Simulation summary

According to AM05, tetragonal Ni1 Rh2 Ta1 [I4/mmm] has a unit-cell volume (8 atoms) of 109.0 Å³ and a volume per atom of 13.62 Å³.
At the r2SCAN+U level, cubic Ba2 Mo1 Nb1 O6 [Fm-3m] shows a unit cell volume (Z = 4) of 557.2 Å³.
At the rev-vdW-DF2 level, PbSiC2 [Pmm2] shows a conventional cell volume (4 atoms) of 62.66 Å³ and a volume per atom of 15.67 Å³.
According to MACE-MPA-0 (machine-learned potential), ScTiCu4Ga2 [P4/mmm] has a cell volume of 116.4 Å³ and a number of atoms in the cell of 8.
At the HISS+SOC level, MgLaAgSiGe [C2221] shows a cell volume V (Z = 4) of 417.1 Å³.
At the GGA-PBE level, trigonal K2 O6 S2 [P-3m1] shows a unit cell volume (10 atoms) of 172.4 Å³.
According to SOGGA11, monoclinic Hg2 S1 Te3 Zn2 [Cm] has a unit cell volume of 510.8 Å³ and a number of formula units Z of 2.
At the r²SCAN level, tetragonal Al1 Ge1 Ta4 [I422] shows a unit-cell volume of 202.1 Å³ and a number of atoms in the cell of 12.
At the r2SCAN+rVV10 level, NaLaS2 [R-3m] shows a unit cell volume (hexagonal axes) of 301.4 Å³ and a number of formula units Z of 3.
At the MS2 level, cubic As1 In1 Sn1 [F-43m] shows a cell volume V (12 atoms) of 331.2 Å³.
At the MACE-MPA-0 (machine-learned potential) level, trigonal Mg4 S1 Sn2 Te5 [P3m1] shows a volume of the conventional unit cell of 329.3 Å³ and a number of formula units Z of 1.
According to r²SCAN, cubic Pt4 Sn12 Y1 [Im-3] has a volume of the unit cell (34 atoms) of 840.8 Å³.
According to r²SCAN, orthorhombic Ag1 N1 Se1 Zr1 [Pmmn] has a unit cell volume of 144.2 Å³ and a number of atoms in the cell of 8.
According to GGA-PBE, HfTiSbP [P63mc] has a cell volume V of 155.5 Å³, a number of atoms in the cell of 8 and a volume per atom of 19.44 Å³.
According to LAK, WMo [Cmmm] has a volume of the unit cell of 65.00 Å³ and a number of atoms in the cell of 4.
At the EAM (force field) level, Ta4Co3 [P6/mmm] shows a cell volume of 105.2 Å³ and a number of atoms in the cell of 7.
At the r²SCAN level, tetragonal Ag2 Ga1 Zn5 [I4mm] shows a cell volume V (16 atoms) of 244.8 Å³.
At the PET-MAD-S 1.6 (machine-learned potential) level, monoclinic Cs1 Sb1 Sn1 [C2/m] shows a volume of the unit cell (12 atoms) of 511.5 Å³.
At the GGA-PBEsol level, tetragonal Mn1 Rh2 V1 [P4/mmm] (remark: not the ground state) shows a cell volume V (12 atoms) of 157.3 Å³.
According to GGA-PBEsol, orthorhombic Bi2 C1 Y4 [Fmmm] has a conventional cell volume of 723.7 Å³, a number of atoms in the cell of 28 and a volume per atom of 25.85 Å³.
At the r²SCAN level, TaIr8 [I4/mmm] shows a conventional cell volume (18 atoms) of 262.9 Å³.
According to GGA-PBEsol, monoclinic Al4 As1 P3 [Cm] has a unit cell volume of 336.8 Å³ and a number of formula units Z of 2.
At the r²SCAN level, trigonal Co9 H1 [P-3m1] shows a cell volume (20 atoms) of 196.4 Å³ and a volume per atom of 9.820 Å³.
At the r²SCAN level, orthorhombic Ca1 O5 Si2 [Pbam] shows a cell volume V (Z = 4) of 305.0 Å³ and a volume per atom of 9.530 Å³.